First-principles data

* Te(10-10) (P3$_{1}$21)/ZnIn$_{2}$Se$_{4}$(001) (I-4) interface: r2SCAN+rVV10 with HSE06 band edges valence-band edge of Te above that of ZnIn$_{2}$Se$_{4}$ 0.71 eV, conduction-band edge of Te above that of ZnIn$_{2}$Se$_{4}$ -0.70 eV
* Fm-3m Li3Sb(111) on P-3m1 SrMg2Bi2(0001): r2SCAN+rVV10 with HSE06 band edges valence-band edge of Li$_{3}$Sb above that of SrMg$_{2}$Bi$_{2}$ -0.596 eV, conduction-band edge of Li$_{3}$Sb above that of SrMg$_{2}$Bi$_{2}$ -0.132 eV
* MgCl$_{2}$(0001) (P-3m1)/GaAs(110) (F-43m) interface: r2SCAN+rVV10 with HSE06 band edges valence-band edge of MgCl$_{2}$ above that of GaAs -3.83 eV, conduction-band edge of MgCl$_{2}$ above that of GaAs 1.87 eV
* CaS(100) (Fm-3m)/InSe(0001) (P6$_{3}$/mmc) interface: r2SCAN+rVV10 with HSE06 band edges valence-band edge of CaS above that of InSe 0.07 eV, conduction-band edge of CaS above that of InSe 2.34 eV